Computed values

r2SCAN predicts that Y2Ag3Ga (space group Pmm2) has an imaginary part of the interband dielectric function at 0.5 eV of 87, an imaginary part of the interband dielectric function at 0.75 eV of 50, an imaginary part of the interband dielectric function at 1 eV of 31, an imaginary part of the interband dielectric function at 1.25 eV of 22, an imaginary part of the interband dielectric function at 1.5 eV of 19 and an imaginary part of the interband dielectric function at 2 eV of 12.
r2SCAN+rVV10 predicts that Ca3LaSe4 (space group Cmmm) has an imaginary part of the interband dielectric function at 0.5 eV of 0.08, an imaginary part of the interband dielectric function at 0.75 eV of 0.23, an imaginary part of the interband dielectric function at 1 eV of 1.5, an imaginary part of the interband dielectric function at 1.25 eV of 0.58, an imaginary part of the interband dielectric function at 1.5 eV of 0.75 and an imaginary part of the interband dielectric function at 2 eV of 0.57.
r2SCAN gives ScMg3Au2 (space group Pmc21) an imaginary part of the interband dielectric function at 0.5 eV of 112, an imaginary part of the interband dielectric function at 0.75 eV of 57, an imaginary part of the interband dielectric function at 1 eV of 42, an imaginary part of the interband dielectric function at 1.25 eV of 32, an imaginary part of the interband dielectric function at 1.5 eV of 28 and an imaginary part of the interband dielectric function at 2 eV of 18.
r2SCAN gives Ca4MgIn3 (space group R-3m) an imaginary part of the interband dielectric function at 0.5 eV of 84, an imaginary part of the interband dielectric function at 0.75 eV of 21, an imaginary part of the interband dielectric function at 1 eV of 9.9, an imaginary part of the interband dielectric function at 1.25 eV of 14, an imaginary part of the interband dielectric function at 1.5 eV of 18 and an imaginary part of the interband dielectric function at 2 eV of 13.
r2SCAN predicts that HfNbGe (space group Pnma) has an imaginary part of the interband dielectric function at 3 eV of 14 and an imaginary part of the interband dielectric function at 5 eV of 11.
r2SCAN predicts that NiAs-type titanium monosulphide has an imaginary part of the interband dielectric function at 3 eV of 9.4 and an imaginary part of the interband dielectric function at 5 eV of 5.2.
r2SCAN+rVV10 predicts that rock-salt erbium monoantimonide has an imaginary part of the interband dielectric function at 0.5 eV of 4.2, an imaginary part of the interband dielectric function at 0.75 eV of 0.82, an imaginary part of the interband dielectric function at 1 eV of 7.3, an imaginary part of the interband dielectric function at 1.25 eV of 16, an imaginary part of the interband dielectric function at 1.5 eV of 14 and an imaginary part of the interband dielectric function at 2 eV of 12.
r2SCAN predicts that TiTaNb14 (space group Cmmm) has an imaginary part of the interband dielectric function at 3 eV of 18 and an imaginary part of the interband dielectric function at 5 eV of 20.
r2SCAN gives CeNi2Sn2 (space group I4/mmm) an imaginary part of the interband dielectric function at 0.5 eV of 57, an imaginary part of the interband dielectric function at 0.75 eV of 34, an imaginary part of the interband dielectric function at 1 eV of 19, an imaginary part of the interband dielectric function at 1.25 eV of 16, an imaginary part of the interband dielectric function at 1.5 eV of 14 and an imaginary part of the interband dielectric function at 2 eV of 9.0.
r2SCAN gives Ba6MgAg5 (space group Cmmm) an imaginary part of the interband dielectric function at 3 eV of 8.1 and an imaginary part of the interband dielectric function at 5 eV of 3.9.
r2SCAN gives Ca2Y2Au3 (space group R-3m) an imaginary part of the interband dielectric function at 0.5 eV of 63, an imaginary part of the interband dielectric function at 0.75 eV of 54, an imaginary part of the interband dielectric function at 1 eV of 39, an imaginary part of the interband dielectric function at 1.25 eV of 27, an imaginary part of the interband dielectric function at 1.5 eV of 18 and an imaginary part of the interband dielectric function at 2 eV of 6.9.
r2SCAN predicts that Sc4OsCu2Ga (space group R-3m) has an imaginary part of the interband dielectric function at 3 eV of 12 and an imaginary part of the interband dielectric function at 5 eV of 10.
r2SCAN gives Zr4GeN2 (space group Cmcm) an imaginary part of the interband dielectric function at 3 eV of 11 and an imaginary part of the interband dielectric function at 5 eV of 7.9.
r2SCAN gives Y3S4 (space group I4/mmm) an imaginary part of the interband dielectric function at 0.5 eV of 1.1, an imaginary part of the interband dielectric function at 0.75 eV of 0.33, an imaginary part of the interband dielectric function at 1 eV of 0.12, an imaginary part of the interband dielectric function at 1.25 eV of 0.05, an imaginary part of the interband dielectric function at 1.5 eV of 0.04 and an imaginary part of the interband dielectric function at 2 eV of 0.82.
r2SCAN+rVV10 gives Y6AgTe3Se2 (space group C2/m) an imaginary part of the interband dielectric function at 0.5 eV of 35, an imaginary part of the interband dielectric function at 0.75 eV of 35, an imaginary part of the interband dielectric function at 1 eV of 30, an imaginary part of the interband dielectric function at 1.25 eV of 19, an imaginary part of the interband dielectric function at 1.5 eV of 12 and an imaginary part of the interband dielectric function at 2 eV of 7.0.
r2SCAN predicts that Sr3In4Ge2 (space group C2/m) has an imaginary part of the interband dielectric function at 0.5 eV of 14, an imaginary part of the interband dielectric function at 0.75 eV of 12, an imaginary part of the interband dielectric function at 1 eV of 12, an imaginary part of the interband dielectric function at 1.25 eV of 14, an imaginary part of the interband dielectric function at 1.5 eV of 21 and an imaginary part of the interband dielectric function at 2 eV of 29.
r2SCAN gives La2MgNi2 (space group Cmmm) an imaginary part of the interband dielectric function at 3 eV of 10 and an imaginary part of the interband dielectric function at 5 eV of 4.8.
r2SCAN gives LaPd2Ga (space group Pnma) an imaginary part of the interband dielectric function at 0.5 eV of 65, an imaginary part of the interband dielectric function at 0.75 eV of 40, an imaginary part of the interband dielectric function at 1 eV of 34, an imaginary part of the interband dielectric function at 1.25 eV of 24, an imaginary part of the interband dielectric function at 1.5 eV of 27 and an imaginary part of the interband dielectric function at 2 eV of 19.
r2SCAN gives Ti2FeCo3 (space group R-3m) an imaginary part of the interband dielectric function at 0.5 eV of 83, an imaginary part of the interband dielectric function at 0.75 eV of 59, an imaginary part of the interband dielectric function at 1 eV of 49, an imaginary part of the interband dielectric function at 1.25 eV of 45, an imaginary part of the interband dielectric function at 1.5 eV of 34 and an imaginary part of the interband dielectric function at 2 eV of 27.
r2SCAN gives ScHf2Ni2 (space group P4/mbm) an imaginary part of the interband dielectric function at 3 eV of 11 and an imaginary part of the interband dielectric function at 5 eV of 8.4.
r2SCAN+rVV10 gives Ba2IrSi (space group R3m) an imaginary part of the interband dielectric function at 0.5 eV of 39, an imaginary part of the interband dielectric function at 0.75 eV of 24, an imaginary part of the interband dielectric function at 1 eV of 25, an imaginary part of the interband dielectric function at 1.25 eV of 20, an imaginary part of the interband dielectric function at 1.5 eV of 12 and an imaginary part of the interband dielectric function at 2 eV of 11.
r2SCAN predicts that YMg2In (space group F-43m) has an imaginary part of the interband dielectric function at 3 eV of 15 and an imaginary part of the interband dielectric function at 5 eV of 3.8.
r2SCAN gives Sr2Pd2Zn3 (space group C2/m) an imaginary part of the interband dielectric function at 3 eV of 7.5 and an imaginary part of the interband dielectric function at 5 eV of 3.8.
r2SCAN+rVV10 predicts that Sc4SbTe3 (space group I4/mmm) has an imaginary part of the interband dielectric function at 0.5 eV of 18, an imaginary part of the interband dielectric function at 0.75 eV of 6.0, an imaginary part of the interband dielectric function at 1 eV of 3.8, an imaginary part of the interband dielectric function at 1.25 eV of 4.0, an imaginary part of the interband dielectric function at 1.5 eV of 4.0 and an imaginary part of the interband dielectric function at 2 eV of 5.5.
r2SCAN predicts that HfNi6Ge4 (space group P-6m2) has an imaginary part of the interband dielectric function at 0.5 eV of 48, an imaginary part of the interband dielectric function at 0.75 eV of 43, an imaginary part of the interband dielectric function at 1 eV of 29, an imaginary part of the interband dielectric function at 1.25 eV of 32, an imaginary part of the interband dielectric function at 1.5 eV of 25 and an imaginary part of the interband dielectric function at 2 eV of 22.
r2SCAN predicts that Ba3LaO4 (space group I4/mmm) has an imaginary part of the interband dielectric function at 0.5 eV of 4.0, an imaginary part of the interband dielectric function at 0.75 eV of 2.7, an imaginary part of the interband dielectric function at 1 eV of 1.6, an imaginary part of the interband dielectric function at 1.25 eV of 0.46, an imaginary part of the interband dielectric function at 1.5 eV of 0.16 and an imaginary part of the interband dielectric function at 2 eV of 0.33.
r2SCAN predicts that Co3InGe2 (space group P6/mmm) has an imaginary part of the interband dielectric function at 0.5 eV of 59, an imaginary part of the interband dielectric function at 0.75 eV of 56, an imaginary part of the interband dielectric function at 1 eV of 32, an imaginary part of the interband dielectric function at 1.25 eV of 28, an imaginary part of the interband dielectric function at 1.5 eV of 23 and an imaginary part of the interband dielectric function at 2 eV of 15.
r2SCAN predicts that Y2SiSe (space group I4_1/amd) has an imaginary part of the interband dielectric function at 3 eV of 9.5 and an imaginary part of the interband dielectric function at 5 eV of 7.5.
r2SCAN predicts that NbMo3B4 (space group Amm2) has an imaginary part of the interband dielectric function at 3 eV of 14 and an imaginary part of the interband dielectric function at 5 eV of 16.
r2SCAN gives MgZrZn11 (space group C2/m) an imaginary part of the interband dielectric function at 3 eV of 27 and an imaginary part of the interband dielectric function at 5 eV of 4.6.
r2SCAN gives CaCdPb (space group P-62m) an imaginary part of the interband dielectric function at 0.5 eV of 5.7, an imaginary part of the interband dielectric function at 0.75 eV of 10, an imaginary part of the interband dielectric function at 1 eV of 16, an imaginary part of the interband dielectric function at 1.25 eV of 40, an imaginary part of the interband dielectric function at 1.5 eV of 35 and an imaginary part of the interband dielectric function at 2 eV of 30.
r2SCAN gives La4IrSn3 (space group Pmm2) an imaginary part of the interband dielectric function at 3 eV of 14 and an imaginary part of the interband dielectric function at 5 eV of 8.8.